First-principles data

[r²SCAN+U] MnVO3-II: occupation n_3d per Mn atom = 5.2, VBM-referenced center of mass of the occupied Mn 3d partial DOS = -2.76 eV, occupation n_3d per V atom = 3.0, VBM-referenced center of mass of the occupied V 3d partial DOS = -3.70 eV, occupation n_2p per O atom = 5.0, VBM-referenced center of mass of the occupied O 2p partial DOS = -4.10 eV
[r²SCAN+rVV10] MoP (0001) on a ZnSe (110) substrate: shortest distance across the interface = 2.53 Å, interface dipole Δ = -0.10 eV
[r²SCAN+rVV10 shifted to the HSE06 gap] thallium osmium oxide (Tl4OsO5) in I4: calculated optical absorption onset relative to E_g = 0.07 eV, photon energy at which the direct absorption coefficient reaches 10 μm⁻¹ = 1.46 eV, α at 589 nm (direct transitions only) = 13 per μm, ideal solar cell efficiency for a 0.5 μm thick absorber with direct absorption only = 30.9 %
[r2SCAN meta-GGA] Sr-Ni-Al compound SrNi2Al3 in Cmcm: calculated bandgap = 0.00 eV
[r2SCAN meta-GGA] Sr2In2O2Te3 in C2/m, on the lattice of Sr2Bi2O2Te3: lowest Γ-point phonon frequency excluding acoustic modes (imaginary reported as negative) = -45.63 cm⁻¹
[r2SCAN meta-GGA] Pt-Ga-Al compound PtGa2Al in Cmcm: occupation n_3p per Al atom = 1.8, E_F-referenced center of mass of the occupied Al 3p partial DOS = -4.67 eV
[r2SCAN meta-GGA] Ta4Fe5Zn in P4/mmm: Fermi-level density of states g(E_F) in the presence of SOC = 0.54 per eV per atom, cohesive energy per atom with spin-orbit coupling (SOC) = 5.48 eV per atom
[HSE06 hybrid DFT] aluminum scandium gallium nitride (AlSc3GaN5) in R3m: calculated bandgap = 1.49 eV
[r²SCAN+U] BaV4O9 in P2/c, at 300 K: median heat-carrier MFP = 20 nm, median group velocity of heat-carrying phonons = 2.6 km s⁻¹, κ-weighted median phonon relaxation time = 9.3 ps
[r²SCAN with HSE06 band edges] t-ZrO2, silicon at the oxygen position, in the growth that favours it most (remark: further charges may be stable): E_f(q = +4, E_F = E_VBM) = -11.49 eV, E_f(q = +1, E_F = E_VBM) = 2.50 eV, E_f(q = 0, E_F = E_VBM) = 7.01 eV, E_f(q = -1, E_F = E_VBM) = 11.63 eV, E_f(q = -2, E_F = E_VBM) = 15.69 eV
[r²SCAN+rVV10 with HSE06 band edges] silver copper niobium selenide (AgCu2NbSe4) in P-42m, niobium vacancy defect, in the growth that favours it most: E_f(q = -4, E_F = E_VBM) = 9.71 eV
[r²SCAN+rVV10] Fm-3m GeTe(100) on Pnma PrScO3(101), fit 2: work of separation (WoS) = 1.07 J/m², shortest distance across the interface = 1.78 Å, interface dipole Δ = 0.731 eV
[r²SCAN with HSE06 band edges] sinoite (Si2ON2), zirconium at the silicon position: E_ZPL (hole capture, initial charge -2) = 5.31 eV, d_FC (hole capture, initial charge state -2) = 2.95 eV, E_em (radiative h⁺ capture, initial charge -2) = 2.36 eV, emission linewidth at room temperature for hole capture by the -2 charge state = 1.01 eV
[r2SCAN meta-GGA] copper scandium oxide (Cu2Sc2O5) in Pna2_1: spontaneous polarization = 0.0 μC cm⁻², upper bound on the polarization switching barrier = 10.9 meV per atom, upper limit on the depth of the polar energy well = 10.9 meV per atom, energy difference ΔE (non-polar reference minus polar structure) = 10.9 meV per atom
[r2SCAN meta-GGA] Zr-Rh-Zn compound Zr2Rh4Zn3 in C2/m: mean imaginary part of the interband dielectric function from 800 to 2500 nm = 35
[r2SCAN meta-GGA] ZnHf(SO4)3 in R3c: effective mass of electrons = 3.80 m0